DFT results

PBE+D3(BJ) gives ordered ZnTe0.5Se0.5 (space group P-4m2) a unit-cell volume (4 atoms) of 101.0 Å³.
r²SCAN+D3(BJ) predicts that ZrSSe (space group P3m1) has a unit cell volume (9 atoms) of 216.9 Å³.
r²SCAN gives Pd3Bi2Te2 (space group C2/m) a conventional cell volume of 674.8 Å³, a number of formula units Z of 4 and a volume per atom of 24.10 Å³.
HSE predicts that CuKO (space group Cmcm) has a unit cell volume (Z = 4) of 264.2 Å³.
r²SCAN gives Fe2Ni (space group Immm) a conventional cell volume of 69.30 Å³, a number of formula units Z of 2 and a volume per atom of 11.55 Å³.
r²SCAN gives Y2Ru5AlSi2 (space group P4/mbm) a unit-cell volume of 315.2 Å³ and a number of atoms in the cell of 20.
GGA-PBE gives ordered In0.5Ga0.5AlO3 (space group R3) a unit-cell volume (hexagonal axes, 30 atoms) of 303.4 Å³ and a volume per atom of 10.11 Å³.
PET-MAD-S 1.6 (machine-learned potential) gives PdAs2O6 (space group P-31m) a unit cell volume (9 atoms) of 94.90 Å³.